Computed values

Co-Ni-Ru compound Co₂Ni₂Ru₃ in Cm by PBEsol => cell volume V 166.2 Å³, number of atoms in the cell 14, volume per atom 11.87 Å³
Co-Fe-Pt compound Co₄FePt₃ in I4/mmm by PBEsol => volume of the conventional unit cell 199.9 Å³, number of formula units Z 2
La₂Zn₄SnGe₃ (lanthanum zinc tin germanide) in P-4m2 by r2SCAN => conventional cell volume 207.9 Å³, number of formula units Z 1
Hf4NbC4N in Cm by PBEsol => volume of the unit cell (20 atoms) 236.2 Å³
ThNiSi2 in Cmcm by r2SCAN => volume of the unit cell (16 atoms) 277.0 Å³
MoOI₃Cl in Cm by vdW-DF3-opt2 => volume of the conventional unit cell 338.9 Å³, number of atoms in the cell 12
MnTl₂GeCl₆ in R-3 by r²SCAN+U+rVV10 => unit cell volume (hexagonal axes) 780.6 Å³, number of formula units Z 3
Hf₄CN₃ in C2/m by vdW-DF-cx => conventional cell volume 188.7 Å³, number of formula units Z 2